compound & symmetry & method & remark & formation energy [eV/atom] \\
\hline
Sr3Er2Ru12O36 & P-3m1 & r2SCAN & - & -1.63 \\
Hf4TiS5Se5 & P3m1 & SevenNet-0+D3(BJ) (machine-learned potential) & - & -1.47 \\
K$_3$Ag$_3$P$_2$ & R$\bar{3}$m & PBEsol+D3(BJ) & - & -0.30 \\
Pt$_5$PdGe$_2$Si & Amm2 & HSE06 & - & -0.70 \\
Mn2Co8AlIn5 & P2/m & SevenNet-0 (machine-learned potential) & - & 0.03 \\
RuNi$_2$Si$_3$ & P4/mmm & AM05 & doubtful: it includes the strain energy of another functional's geometry & -0.54 \\
V$_3$W$_3$Cr & P$\bar{1}$ & r2SCAN & - & -0.01 \\
YBi$_3$O$_6$ & Ia$\bar{3}$ & r2SCAN & - & -1.85 \\
IBrCl & P1 & r2SCAN+rVV10 & - & -0.18 \\
Gd$_2$GeO$_5$ & P2$_1$/c & r2SCAN & - & -3.09 \\
Ga$_2$GeSb & I$\bar{4}$2d & r2SCAN+rVV10 & - & -0.01 \\
Pb$_3$Zr$_2$TiO$_9$ & P3m1 & r2SCAN & - & -2.64 \\